Simulation summary

tin(IV) sulfide (SnS2) (Fd-3m) by PBEsol => unit-cell volume (48 atoms) 1110 Å³
Mo2TiHfO10 (P-1) by MACE-MPA-0 (machine-learned potential) => unit-cell volume 226.1 Å³, number of formula units Z 1, volume per atom 16.15 Å³
Mg3SeTe2 (C2/m) by r2SCAN => unit-cell volume (24 atoms) 582.9 Å³
Fe7CoB4 (Cmm2) by PET-OMat-S (machine-learned potential) => unit-cell volume 215.7 Å³, number of atoms in the cell 24
SnPtLuLi (F-43m) by LDA => unit-cell volume (16 atoms) 274.5 Å³, volume per atom 17.16 Å³
TiSc3As4 (P63/mmc) by r2SCAN => unit-cell volume (32 atoms) 630.4 Å³, volume per atom 19.70 Å³
Al4Ru3 (Cm) by PBEsol => unit-cell volume (14 atoms) 203.6 Å³
ZnPd2Pt2 (C2/m) by r2SCAN => unit-cell volume 147.5 Å³, number of formula units Z 2
GaScO2 (R-3m) by r2SCAN => unit-cell volume (hexagonal axes, 12 atoms) 156.8 Å³
AlYSc2N4 (P4/mmm) by PBEsol => unit-cell volume 92.09 Å³, number of formula units Z 1, volume per atom 11.51 Å³
Ru2DyBP (Cmcm) by PBEsol => unit-cell volume (Z = 4) 293.0 Å³
Pd4Mg8La (I4/mmm) by r2SCAN => unit-cell volume 505.4 Å³, number of atoms in the cell 26
W4Ta5 (I4/mmm) by r2SCAN+rVV10 => unit-cell volume 303.1 Å³, number of formula units Z 2
Pb3NiHo5 (P63/mcm) by PBE => unit-cell volume 480.6 Å³, number of formula units Z 2, volume per atom 26.70 Å³
CrGaSe3 (Pnma) by r2SCAN => unit-cell volume (20 atoms) 482.6 Å³, volume per atom 24.13 Å³
GeSiO4 (P21/c) by PBE => unit-cell volume 105.5 Å³, number of formula units Z 2, volume per atom 8.794 Å³